Ba2HfTiRh2As4 (space group C222, no. 21) by r2SCAN => unit cell volume 458.4 Å³, number of formula units Z 2, volume per atom 22.92 Å³
Fe4Co (space group Fmmm, no. 69) by PBEsol => unit cell volume (20 atoms) 218.4 Å³, volume per atom 10.92 Å³
NaSnAs (space group P6_3mc, no. 186) by r2SCAN => unit cell volume 164.3 Å³, number of atoms in the cell 6, volume per atom 27.38 Å³
B20 manganese silicide (space group P2_13, no. 198) by r2SCAN => unit cell volume 94.64 Å³, number of formula units Z 4
BeZnB4C4 (space group Pm) by r2SCAN => unit cell volume (10 atoms) 87.90 Å³
Mn3Cu3AsP2 (space group P-62m, no. 189) by PET-OMat-S (machine-learned potential) (remark: not the ground state) => unit cell volume (9 atoms) 119.3 Å³
FeCoAl2 (space group P4/mmm, no. 123) by r2SCAN-L => unit cell volume 45.84 Å³, number of atoms in the cell 4
Ba4In2O6(O2) (space group P4/mmm, no. 123) by r2SCAN+rVV10 => unit cell volume (Z = 1) 242.8 Å³
TiW2CN2 (space group Cm, no. 8) by HSEsol => unit cell volume 116.8 Å³, number of formula units Z 2
In8Te2Se3S3 (space group P3m1, no. 156) by PBE+D3(BJ) => unit cell volume 471.0 Å³, number of formula units Z 1, volume per atom 29.44 Å³
VTaCSi (space group R3m, no. 160) by PET-MAD-S 1.6 (machine-learned potential) => unit cell volume (hexagonal axes, Z = 3) 151.7 Å³
Hf4CP4 (space group I4/mmm) by PET-OMat-S (machine-learned potential) => unit cell volume (Z = 2) 426.5 Å³, volume per atom 23.69 Å³
Mg4Zn3O7 (space group C2/m, no. 12) by r2SCAN => unit cell volume 265.5 Å³, number of formula units Z 2, volume per atom 9.481 Å³
CaTiO3 (calcium titanium oxide) (space group Amm2, no. 38) by r2SCAN => unit cell volume (10 atoms) 116.1 Å³
LiCaBi (space group Pnma, no. 62) by optB86b-vdW => unit cell volume 306.0 Å³, number of atoms in the cell 12
ScPdAuSn (space group F-43m) by r2SCAN+SOC => unit cell volume 293.9 Å³, number of formula units Z 4
CaCN2 (calcium carbodiimide) (space group R-3m, no. 166) by PBEsol => unit cell volume (hexagonal axes, Z = 3) 171.0 Å³, volume per atom 14.25 Å³
LaYB2O6 (space group P-1, no. 2) by r2SCAN => unit cell volume 352.5 Å³, number of formula units Z 3
Ca5Pd6Ge6 (space group Im-3m, no. 229) by r2SCAN => unit cell volume 674.9 Å³, number of formula units Z 2
TlCoCl3 (thallium cobalt trichloride) (space group R-3c, no. 167) by r2SCAN+U => unit cell volume (hexagonal axes, Z = 6) 705.0 Å³, volume per atom 23.50 Å³
HfNbCrN3 (space group C2, no. 5) by PBEsol => unit cell volume (Z = 2) 122.9 Å³
Pt4GeSi3 (space group Pm) by PBE => unit cell volume (8 atoms) 126.1 Å³
ZnV2O6 (space group C2) by r2SCAN+rVV10 => unit cell volume (18 atoms) 272.5 Å³
K2SnI6 (space group P21/c) by PET-OMat-S (machine-learned potential) => unit cell volume 811.9 Å³, number of atoms in the cell 18, volume per atom 45.11 Å³
ZnSiN2 (zinc silicon nitride) (space group P-6m2, no. 187) by PBE+D3(BJ) => unit cell volume 47.14 Å³, number of formula units Z 1
NbSiC2 (space group P3m1, no. 156) by r2SCAN => unit cell volume 246.0 Å³, number of formula units Z 5
Al4Se3S (space group P3m1, no. 156) by SevenNet-0+D3(BJ) (machine-learned potential) => unit cell volume 192.1 Å³, number of formula units Z 1, volume per atom 24.02 Å³
Te (tellurium) (space group P4_1, no. 76) by LDA => unit cell volume (4 atoms) 123.5 Å³
Ru2Al (space group P-3m1) by HISS (remark: not the ground state) => unit cell volume (6 atoms) 80.18 Å³
In6AlP4As3 (space group R3m) by HSE06 => unit cell volume (hexagonal axes) 1094 Å³, number of atoms in the cell 42
CdZnSeTe (space group I-4m2, no. 119) by PBE => unit cell volume 950.1 Å³, number of atoms in the cell 32, volume per atom 29.69 Å³
BaRhInSn2 (space group I4mm) by r2SCAN => unit cell volume (Z = 2) 267.4 Å³, volume per atom 26.74 Å³